crystal, space group, functional, volume [Å³ per atom]
NaCuHfTe2S, Cmcm, r2SCAN, 24.2